Computed values

At the HSE06 level, Sc2Si9C9O4 [P3m1] shows a calculated band gap of 1.54 eV.

According to r²SCAN, monoclinic Zn3Ru2Y2 [C2/m] has an elastic constant (C11) of 131 GPa, an elastic constant (C12) of 68.9 GPa, an elastic constant (C13) of 89.3 GPa, an elastic constant (C22) of 165 GPa, an elastic constant (C23) of 81.6 GPa and an elastic constant (C33) of 135 GPa.

At the HISS level, hexagonal In2LiAuO4 [P-6m2] (at 4 GPa) shows a calculated smallest direct gap of 3.405 eV.

At the mBEEF level, tetragonal Sn4S5 [I4/m] shows a density of states within about 0.2 eV of the Fermi level of 0.399 states/eV per atom.